Computed values

Compound; Space group; Method; Result
Zr2AuAl2; P4/mbm; r²SCAN; "field gradient Vzz (Zr) -8.86 ×10²¹ V/m²; field gradient's asymmetry (Zr) 0.05; quadrupole coupling size (Zr) 37.7 MHz; highest NQR line (Zr) 11.3 MHz; field gradient Vzz (Al) -1.55 ×10²¹ V/m²; field gradient's asymmetry (Al) 0.07"
Na2CeSnBr8; P2/m; r²SCAN+rVV10; "field gradient Vzz (Na) 0.55 ×10²¹ V/m²; field gradient's asymmetry (Na) 0.32; quadrupole coupling size (Na) 1.39 MHz; highest NQR line (Na) 0.704 MHz; field gradient Vzz (Sn) -8.99 ×10²¹ V/m²; field gradient's asymmetry (Sn) 0.19"
Th2AmAs3; Immm; r²SCAN+rVV10; "field gradient Vzz (Th) 1.53 ×10²¹ V/m²; field gradient's asymmetry (Th) 0.76; quadrupole coupling size (Th) 115 MHz; highest NQR line (Th) 31.7 MHz"
LaYMn4Ge4; P4/mmm; r²SCAN; "field gradient Vzz (Mn) 0.33 ×10²¹ V/m²; field gradient's asymmetry (Mn) 0.75; quadrupole coupling size (Mn) 2.62 MHz; highest NQR line (Mn) 0.723 MHz"
SrBiBS4; P21/m; r²SCAN; "field gradient Vzz (Sr) 2.67 ×10²¹ V/m²; field gradient's asymmetry (Sr) 0.42; quadrupole coupling size (Sr) 19.7 MHz; highest NQR line (Sr) 3.24 MHz; field gradient Vzz (Bi) 25.6 ×10²¹ V/m²; field gradient's asymmetry (Bi) 0.05"
NaO3; Imm2; r²SCAN; "field gradient Vzz (Na) 0.28 ×10²¹ V/m²; field gradient's asymmetry (Na) 0.63; quadrupole coupling size (Na) 0.693 MHz; highest NQR line (Na) 0.369 MHz"
Li4Au2InAl; P-4m2; r²SCAN; "field gradient Vzz (In) -1.95 ×10²¹ V/m²; field gradient's asymmetry (In) 0.00; quadrupole coupling size (In) 36.4 MHz; highest NQR line (In) 6.07 MHz; field gradient Vzz (Al) 0.34 ×10²¹ V/m²; field gradient's asymmetry (Al) 0.00"
Sr2HfGeO6; P4/mmm; r²SCAN; "field gradient Vzz (Sr) -0.112 ×10²¹ V/m²; field gradient's asymmetry (Sr) 0.00; quadrupole coupling size (Sr) 0.825 MHz; highest NQR line (Sr) 0.137 MHz; field gradient Vzz (Hf) 32.1 ×10²¹ V/m²; field gradient's asymmetry (Hf) 0.00"